In2Se3-oct/BiBrTe bilayer
functional: r²SCAN+rVV10 with HSE06 band edges
remark: this method failed a lab check: barrier for holes
hole barrier from the lower sheet into the upper: 0.820 eV